cristobalite-type PON (I212121), conduction electrons
functional: r2SCAN + spin-orbit coupling
Seebeck coefficient at 300 K (doping 1e+18 per cm³): -478 μV/K
Seebeck coefficient at 300 K (doping 1e+19 per cm³): -286 μV/K
Seebeck coefficient at 300 K (doping 1e+20 per cm³): -143 μV/K
Seebeck coefficient at 300 K (doping 1e+21 per cm³): -57 μV/K

KSn2Cl5 (I4/mcm), mobile holes (h⁺)
functional: HSE06 + spin-orbit coupling
Seebeck coefficient at 300 K (doping 1e+18 per cm³): 654 μV/K
Seebeck coefficient at 300 K (doping 1e+19 per cm³): 456 μV/K
Seebeck coefficient at 300 K (doping 1e+20 per cm³): 260 μV/K
Seebeck coefficient at 300 K (doping 1e+21 per cm³): 79 μV/K

CaAlO(BO3) (Ccc2), conduction electrons
functional: r2SCAN + spin-orbit coupling
Seebeck coefficient at 300 K (doping 1e+18 per cm³): -412 μV/K
Seebeck coefficient at 300 K (doping 1e+19 per cm³): -221 μV/K
Seebeck coefficient at 300 K (doping 1e+20 per cm³): -72 μV/K

SnP2S6 (R3), conduction electrons
functional: HSE06 + spin-orbit coupling
Seebeck coefficient at 300 K (doping 1e+18 per cm³): -402 μV/K
Seebeck coefficient at 300 K (doping 1e+19 per cm³): -214 μV/K
Seebeck coefficient at 300 K (doping 1e+20 per cm³): -102 μV/K
Seebeck coefficient at 300 K (doping 1e+21 per cm³): -71 μV/K

KSn(SO4)F (P-1), mobile holes (h⁺)
functional: r2SCAN + spin-orbit coupling
Seebeck coefficient at 300 K (doping 1e+18 per cm³): 549 μV/K
Seebeck coefficient at 300 K (doping 1e+19 per cm³): 352 μV/K
Seebeck coefficient at 300 K (doping 1e+20 per cm³): 169 μV/K
Seebeck coefficient at 300 K (doping 1e+21 per cm³): 52 μV/K

CaPdF4 (I4/mcm), holes
functional: HSE06 + spin-orbit coupling
remark: The holes are so heavy that they may hop rather than move in bands, which the calculation assumes
Seebeck coefficient at 300 K (doping 1e+18 per cm³): 810 μV/K
Seebeck coefficient at 300 K (doping 1e+19 per cm³): 611 μV/K
Seebeck coefficient at 300 K (doping 1e+20 per cm³): 413 μV/K
Seebeck coefficient at 300 K (doping 1e+21 per cm³): 217 μV/K

La3ReO8 (Cmcm), mobile holes (h⁺)
functional: r2SCAN + spin-orbit coupling
Seebeck coefficient at 300 K (doping 1e+18 per cm³): 746 μV/K
Seebeck coefficient at 300 K (doping 1e+19 per cm³): 548 μV/K
Seebeck coefficient at 300 K (doping 1e+20 per cm³): 350 μV/K
Seebeck coefficient at 300 K (doping 1e+21 per cm³): 158 μV/K

Ba2ZrSe2S2 (I4/mmm), mobile holes (h⁺)
functional: HSE06 + spin-orbit coupling
Seebeck coefficient at 300 K (doping 1e+18 per cm³): 494 μV/K
Seebeck coefficient at 300 K (doping 1e+19 per cm³): 305 μV/K
Seebeck coefficient at 300 K (doping 1e+20 per cm³): 171 μV/K
Seebeck coefficient at 300 K (doping 1e+21 per cm³): 72 μV/K

BaCdP2O7 (P-1), conduction electrons
functional: HSE06 + spin-orbit coupling
Seebeck coefficient at 300 K (doping 1e+18 per cm³): -419 μV/K
Seebeck coefficient at 300 K (doping 1e+19 per cm³): -227 μV/K
Seebeck coefficient at 300 K (doping 1e+20 per cm³): -77 μV/K

layered perovskite Rb2MgF4, mobile holes (h⁺)
functional: HSE06 + spin-orbit coupling
remark: The holes are so heavy that they may hop rather than move in bands, which the calculation assumes
Seebeck coefficient at 300 K (doping 1e+18 per cm³): 844 μV/K
Seebeck coefficient at 300 K (doping 1e+19 per cm³): 646 μV/K
Seebeck coefficient at 300 K (doping 1e+20 per cm³): 448 μV/K
Seebeck coefficient at 300 K (doping 1e+21 per cm³): 253 μV/K

BaPtGe (P213), conduction electrons
functional: HSE06 + spin-orbit coupling
Seebeck coefficient at 300 K (doping 1e+18 per cm³): 6 μV/K
Seebeck coefficient at 300 K (doping 1e+19 per cm³): 6 μV/K
Seebeck coefficient at 300 K (doping 1e+20 per cm³): 6 μV/K
Seebeck coefficient at 300 K (doping 1e+21 per cm³): 5 μV/K

BiS2 (C2/m), electrons
functional: r2SCAN + spin-orbit coupling
remark: The undoped crystal's own electrons and holes change the coefficient by 10 μV/K or more up to 10¹⁸ per cm³ at 900 K, and the second set's often at heavier doping and lower temperature too. Those values hang on the gap, and on giving electrons and holes the same relaxation time. r2SCAN usually makes a gap too narrow. HSE06 gives these bands a gap of 1.23 eV
Seebeck coefficient at 300 K (doping 1e+18 per cm³): -402 μV/K
Seebeck coefficient at 300 K (doping 1e+19 per cm³): -220 μV/K
Seebeck coefficient at 300 K (doping 1e+20 per cm³): -110 μV/K
Seebeck coefficient at 300 K (doping 1e+21 per cm³): -48 μV/K

La4PdO7 (C2/m), mobile holes (h⁺)
functional: HSE06 + spin-orbit coupling
Seebeck coefficient at 300 K (doping 1e+18 per cm³): 689 μV/K
Seebeck coefficient at 300 K (doping 1e+19 per cm³): 491 μV/K
Seebeck coefficient at 300 K (doping 1e+20 per cm³): 293 μV/K
Seebeck coefficient at 300 K (doping 1e+21 per cm³): 96 μV/K

Ge2SeS (R3m), electrons
functional: r2SCAN + spin-orbit coupling
remark: The undoped crystal's own electrons and holes change the coefficient by 10 μV/K or more up to 10¹⁹ per cm³ at 600 K and up to 10¹⁹ at 900 K, and the second set's often at heavier doping and lower temperature too. Those values hang on the gap, and on giving electrons and holes the same relaxation time. r2SCAN usually makes a gap too narrow. HSE06 gives these bands a gap of 0.64 eV
Seebeck coefficient at 300 K (doping 1e+18 per cm³): -513 μV/K
Seebeck coefficient at 300 K (doping 1e+19 per cm³): -319 μV/K
Seebeck coefficient at 300 K (doping 1e+20 per cm³): -146 μV/K
Seebeck coefficient at 300 K (doping 1e+21 per cm³): -37 μV/K

ZnSnP2 (P-4m2), electrons
functional: HSE06 + spin-orbit coupling
Seebeck coefficient at 300 K (doping 1e+18 per cm³): -352 μV/K
Seebeck coefficient at 300 K (doping 1e+19 per cm³): -172 μV/K
Seebeck coefficient at 300 K (doping 1e+20 per cm³): -55 μV/K

ScIrGe (Pnma), conduction electrons
functional: r2SCAN + spin-orbit coupling
remark: The undoped crystal's own electrons and holes change the coefficient by 10 μV/K or more up to 10²¹ per cm³ at 300 K, up to 10²¹ at 600 K and up to 10²¹ at 900 K, and the second set's often at heavier doping and lower temperature too. Those values hang on the overlap, and on giving electrons and holes the same relaxation time. HSE06 gives these bands no gap
Seebeck coefficient at 300 K (doping 1e+18 per cm³): -3 μV/K
Seebeck coefficient at 300 K (doping 1e+19 per cm³): -3 μV/K
Seebeck coefficient at 300 K (doping 1e+20 per cm³): -4 μV/K
Seebeck coefficient at 300 K (doping 1e+21 per cm³): -8 μV/K